## C9H5Cl3N2O in P21/c
r2SCAN+rVV10 results
energy above hull: 330 meV/atom
cohesive energy: 4.95 eV/atom
density: 1.77 g/cm³

## Tc₂HgSrO₈ in P3̄m1
r2SCAN+rVV10 results
electron density of states mass: 3.2 m_e
effective density of conduction states at 300 K: 1.5e+20 per cm³
distance to the next conduction band: 0.00 eV
hole mass: 3.2 m_e
hole density of states mass: 2.6 m_e
effective density of valence states at 300 K: 1.1e+20 per cm³

## (111̄) Fr₂SiO₃ surface in C2/m
DFT-PBEsol results
surface energy: 0.14 J/m²

## (111) AlZrCo₂ surface in Fm3̄m, Zr termination above Co
DFT-r2SCAN results
work function: 2.67 eV